Computed values

When FePtPd3Ir3 (#25) is calculated with r²SCAN, the cell volume V is 115.4 Å³ and the number of formula units Z is 1.
We ran r²SCAN on In2GaAlO6 (P-6m2) and found that its volume of the unit cell is 111.9 Å³ and its number of formula units Z is 1.
When Cu12Sn2SiGe (#42) is calculated with PET-MAD-S 1.6 (machine-learned potential), the conventional cell volume is 833.9 Å³, the number of formula units Z is 4 and the volume per atom is 13.03 Å³.
When K3MgCd2F9 (#164) is calculated with GGA-PBEsol, the cell volume V (Z = 1) is 229.2 Å³.
We ran GGA-PBEsol on TiMoN2 (Pmm2) and found that its volume of the conventional unit cell is 38.33 Å³, its number of atoms in the cell is 4 and its volume per atom is 9.584 Å³.
When Pd2IrPtGe4 (#6) is calculated with MACE-MPA-0 (machine-learned potential), the volume of the unit cell is 131.2 Å³ and the number of formula units Z is 1.
When TaW4S (P4/nmm) is calculated with r2SCAN+rVV10, the unit cell volume (Z = 2) is 194.4 Å³.
We ran HSE on MgCd2ZnSe4 (#82) and found that its unit cell volume is 427.8 Å³ and its number of formula units Z is 2.
When RuRh3 (#123) is calculated with r²SCAN, the unit cell volume is 54.64 Å³ and the number of atoms in the cell is 4.
When Ba3In2Sb4 (#58) is calculated with r2SCAN+rVV10, the unit cell volume is 679.0 Å³, the number of atoms in the cell is 18 and the volume per atom is 37.72 Å³.
When K2Mn(SO4)2·2H2O (P-1) is calculated with HSEsol, the volume of the conventional unit cell is 443.8 Å³ and the number of atoms in the cell is 38.
We ran PET-MAD-S 1.6+D3(BJ) (machine-learned potential) on ordered Sn1.5Si1.5Pb (#156) and found that its cell volume is 243.0 Å³ and its number of atoms in the cell is 8.
When RbHfAsSe (#11) is calculated with r2SCANh, the volume of the conventional unit cell (8 atoms) is 218.0 Å³.
When Ca3Hg2 (#127) is calculated with PET-OMAD-S (machine-learned potential), the cell volume is 290.8 Å³ and the number of atoms in the cell is 10.
We ran GGA-PBEsol on NiMo3 (#10) and found that its volume of the conventional unit cell (Z = 1) is 56.90 Å³.
When K4SnSe4 (#62) is calculated with r2SCAN+rVV10, the conventional cell volume is 1223 Å³ and the number of formula units Z is 4.
We ran PET-OMAD-S (machine-learned potential) on Mg4SnSiO8 (#156) and found that its unit cell volume is 158.2 Å³, its number of atoms in the cell is 14 and its volume per atom is 11.30 Å³.
When Si7C (#215) is calculated with WC, the unit cell volume (8 atoms) is 139.3 Å³.
We ran GGA-PBEsol on Y3NiLiCuAl3 (#190) and found that its unit-cell volume (18 atoms) is 338.8 Å³.
When Pb2Hg2SeTe3 (#6) is calculated with LDA, the unit cell volume (8 atoms) is 255.1 Å³.
When FePdOCl3 (#11) is calculated with r2SCAN+U+rVV10, the volume of the conventional unit cell (12 atoms) is 235.8 Å³.
We ran PET-OMAD-S+D3(BJ) (machine-learned potential) on NaTaS3 (R3c) and found that its unit cell volume (hexagonal axes, 30 atoms) is 601.6 Å³.
When ordered NiGe0.25Si0.75 (#6) is calculated with revPBE, the volume of the unit cell is 102.3 Å³ and the number of atoms in the cell is 8.
When CoNi (#129) is calculated with GGA-PBEsol, the volume of the unit cell is 41.45 Å³, the number of atoms in the cell is 4 and the volume per atom is 10.36 Å³.
We ran optB86b-vdW on Bi2ZnB2O7 (#32) and found that its volume of the conventional unit cell (Z = 4) is 586.6 Å³ and its volume per atom is 12.22 Å³.
When Cd4Zn4S6TeSe (Fmm2) is calculated with Stillinger-Weber (force field), the unit-cell volume is 1510 Å³, the number of formula units Z is 4 and the volume per atom is 23.60 Å³.
We ran GGA-PBEsol on BeHg2SSe2 (Imm2) and found that its conventional cell volume (12 atoms) is 278.9 Å³.
When NiO (#131) is calculated with r²SCAN, the unit cell volume is 38.59 Å³, the number of formula units Z is 2 and the volume per atom is 9.647 Å³.
We ran rev-vdW-DF2 on Cd2Si2As3Cl3 (#8) and found that its volume of the unit cell is 447.0 Å³, its number of atoms in the cell is 20 and its volume per atom is 22.35 Å³.
When YMg2Si (Cmcm) is calculated with GGA-PBE, the cell volume V is 355.8 Å³ and the number of formula units Z is 4.
We ran GGA-PBE on K2Mn2FeS4 (#68) and found that its conventional cell volume is 794.2 Å³ and its number of atoms in the cell is 36.
We ran r2SCAN+rVV10 on Zr5Pb3 (#193) and found that its unit cell volume is 373.6 Å³ and its number of atoms in the cell is 16.